Simulation summary

Formula  Symmetry  Case  Functional  Remark  Result
Cs2KRh(CN)6  P2_1/c  -  r²SCAN  -  average second-order on-site IFC of Cs atoms 21 N/m; average second-order on-site IFC of K atoms 41 N/m; average second-order on-site IFC of Rh atoms 563 N/m; average second-order on-site IFC of C atoms 733 N/m; average second-order on-site IFC of N atoms 620 N/m
Al2PN  P-4m2  -  RPA@r2SCAN  -  alloy formation enthalpy from the F-43m parent compounds AlP and AlN 301.5 meV atom⁻¹
h-BN  -  Mn_B center  HSE06  -  charge-state transition level (+1/0) referenced to the VBM 1.80 eV; donor ionization energy (+1/0) 3.72 eV; acceptor ionization energy (0/-1) 3.30 eV; charge-state transition level (0/-1) under the CBM 2.22 eV
AlGa3P2Sb2  C2  -  PBEsol  -  ΔH_f -0.3 eV/atom
Hf2TiZn  P4/mmm  -  r²SCAN  -  unscreened Drude plasma energy 3.15 eV; lowest bare plasma energy over all polarisations 3.00 eV; energy of the lowest plasmon mode 16.01 eV; opaque-surface solar absorptance α_sol 46 %; visible light transmittance of a 10 nm film 25 %; width of the hyperbolic frequency range 0.00 eV
Zn2Ge3O8  C2/m  hole transport  HSE06 + SOC  -  Seebeck coefficient at 600 K and a carrier concentration of 1e+18 cm⁻³ 726 μV/K; Seebeck coefficient at 600 K and a carrier concentration of 1e+19 cm⁻³ 527 μV/K; Seebeck coefficient at 600 K and a carrier concentration of 1e+20 cm⁻³ 330 μV/K; Seebeck coefficient at 600 K and a carrier concentration of 1e+21 cm⁻³ 145 μV/K
Li2CaPbF8  I-4  -  r²SCAN  -  calculated band gap E_g 3.8 eV
Cs2K2RuO4  C2/m  -  r²SCAN  -  net spin moment 0.0 μB per atom
ScCrSi  Pnma  -  r²SCAN  -  plasma energy ħω_p 1.88 eV; root-mean-square Fermi velocity 2.70 ×10⁵ m/s; ρ·λ 38.3 ×10⁻¹⁶ Ω m²; minimum plasma frequency 1.33 eV; max. plasma freq. 2.49 eV; ρ_0λ along the best axis 23.2 ×10⁻¹⁶ Ω m²
NaMgZnBO3Br2  R3  -  PBEsol  -  average electron effective mass 0.42 m₀
Be2SnSiP4  I-4  -  r²SCAN  -  specific isochoric heat capacity c_v at T = 298 K 0.541 J g⁻¹ K⁻¹
Zr2NbAu  P4/mmm  -  LDA+SOC  doubtful: it includes the strain energy of another functional's geometry  ΔH_f -0.3 eV/atom
MoCr7  R-3m  -  r²SCAN  -  molybdenum 4d density of states at the Fermi energy per eV per molybdenum atom 0.12; chromium 3d density of states at the Fermi energy per eV per chromium atom 0.11
GdTbAg2S4  Cmm2  -  r²SCAN  -  valence-band separation E_v1 − E_v2 within the VBM spin channel 0.29 eV
anatase (TiO2)  -  V_Ti center  HSE06  shallow levels aren't counted  min. stable charge state -4 e
body-centered cubic Sn  -  P = 1.5 GPa  LDA  -  N(E) within ~0.2 eV of E_F 0.577 states/eV per atom; mean Fermi velocity ⟨v_F⟩ 14.71 10⁵ m/s
MgPtNbO6  P42nm  -  r²SCAN  -  plasma energy ħω_p 0.93 eV; root-mean-square Fermi velocity 1.18 ×10⁵ m/s; ρ·λ 72.3 ×10⁻¹⁶ Ω m²; minimum plasma frequency 0.92 eV; max. plasma freq. 0.93 eV; ρ_0λ along the best axis 69.6 ×10⁻¹⁶ Ω m²
Ba3Pt8Au  R3m  -  r²SCAN  -  interband part of Im ε(ω) at a photon energy of 3 eV 13; interband part of Im ε(ω) at a photon energy of 5 eV 7.5
IrO2  P4_2/mnm  dilute Y_Ir center  r²SCAN  -  solution energy at the solubility limit 1.74 eV; solute relaxation volume 10.5 Å³ per solute atom
C11H19ClNNbOSi  P-1  -  r2SCAN+rVV10  -  C44 9.1 GPa; C55 7.3 GPa; C66 5.7 GPa; C14 -0.8 GPa; C15 2.2 GPa; C16 1.7 GPa
RhBr3  C2/m  -  PBEsol+DMFT  -  largest screened d-shell local moment in the paramagnetic phase 0.000 μ_B; largest equal-time local magnetic moment of any d shell 1.132 μ_B
amorphous Zr51P20Ta19Cu10  -  -  r²SCAN  a learned potential made the glass  mass per unit volume 8.18 g/cc
Ca2Zn12Al5  R-3m  -  r²SCAN  -  g(E_F) 0.23 per eV per atom
Ni2N  P4/mmm  -  r²SCAN  -  theoretical density 7.79 g/cc; energy relative to competing phases 95 meV atom⁻¹; cohesive energy 4.61 eV/atom; N(E_F) 0.66 per eV per atom
P63/mmc Mg(10-11) on Ia-3 La2O3(110)  -  -  r2SCAN+rVV10 with HSE06 band edges  this method failed a lab check: a barrier's change between two metals on one substrate  Schottky barrier height for electrons 1.21 eV; Schottky barrier height for holes 3.70 eV
Ba2ZnB6O12  P-1  -  r²SCAN  -  static relative permittivity 7
Lu2C  P-3m1  -  r2SCAN+D4  -  volume per atom 21 Å^3/atom
CaAg2CoF6  P21/c  -  r2SCAN+U  -  Curie-Weiss temperature θ_CW -0.040 K
Al3Te3I  Pnma  at 600 K  r2SCAN+rVV10  -  third-order force as a percentage of the second-order force for classical thermal displacements 26; 4ph percentage of the scattering rate of heat-carrying modes 23; off-diagonal contribution to lattice thermal conductivity in percent 7
NiPt3Al2  Cmmm  -  r²SCAN  -  C11 319 GPa; C12 178 GPa; C13 187 GPa; C22 328 GPa; C23 168 GPa; C33 295 GPa
Cu2PdGeO5  P21  -  r²SCAN  -  ΔH_f -1.1 eV/atom
Mg6ZnSb  Amm2  -  r²SCAN  -  volume per atom 22 Å^3/atom